DFT results

Compound & Symmetry & System & Method & Remark & Result \\
\hline
Cu21Mn3Si3O12(PO4)5 & P3 & - & r2SCAN & - & net moment 0.00 μB/atom \\
orthorhombic lanthanum tantalate & - & interstitial H, in the growth that favours it most & r2SCAN with HSE06 band edges & The perfect crystal gains by a distortion that a defect or a carrier set off in another calculation, so it is probably unstable at 0 K, and these numbers are for the undistorted form & formation energy with Fermi level at valence band top (charge +1) -2.08 eV; formation energy with Fermi level at valence band top (charge -1) 5.50 eV \\
cubic Mg$_7$Sb & Fm$\bar{3}$m & - & r2SCAN & - & states at the Fermi level 0.37 per eV per atom \\
hexagonal La$_3$AlVS$_7$ & P6$_3$ & - & r2SCAN & - & elastic constant (C11) 108 GPa; elastic constant (C12) 33.5 GPa; elastic constant (C13) 48.5 GPa; elastic constant (C33) 65.8 GPa; elastic constant (C44) 38.5 GPa \\
tetragonal Pd$_6$GaGe & P4/mmm & - & r2SCAN & - & states at the Fermi level per eV per atom of its element (Pd 4d) 0.76; states at the Fermi level per eV per atom of its element (Ga 4s) 0.23; states at the Fermi level per eV per atom of its element (Ga 4p) 0.17; states at the Fermi level per eV per atom of its element (Ge 4s) 0.067; states at the Fermi level per eV per atom of its element (Ge 4p) 0.26 \\
LaMg11Al & C2/m & - & r2SCAN & - & quadrupole coupling size (Al) 2.62 MHz; highest NQR line (Al) 0.749 MHz \\
triclinic Ca$_3$GeSi$_2$O$_9$ & P$\bar{1}$ & - & r2SCAN & - & elastic constant (C24) 2.3 GPa; elastic constant (C25) -0.7 GPa; elastic constant (C26) 2.0 GPa; elastic constant (C34) 3.8 GPa; elastic constant (C35) 12.6 GPa; elastic constant (C36) 2.2 GPa \\
rhombohedral CaHfN$_2$ & R$\bar{3}$m & - & r2SCAN & - & mean phonon frequency (Ca) 252 cm-1; mean phonon frequency (Hf) 145 cm-1; mean phonon frequency (N) 468 cm-1 \\
tetragonal La$_2$Co$_3$ZnGe$_4$ & P$\bar{4}$m2 & - & r2SCAN & - & volume 17.7 Å³/atom \\
Mn2V3W(PO4)6 & P1 & - & r2SCAN+U & - & distance to the next valence band of its spin 0.02 eV \\
orthorhombic SrMg$_2$WN$_4$ & Pmn2$_1$ & at 600 K & r2SCAN & - & frequency below which heat is carried in 100 nm grains (50%) 66 cm-1; frequency below which heat is carried in 100 nm grains (90%) 236 cm-1 \\
tetragonal RaCu$_2$O$_4$ & I4$_1$/a & - & r2SCAN & - & distance to the next valence band 0.00 eV \\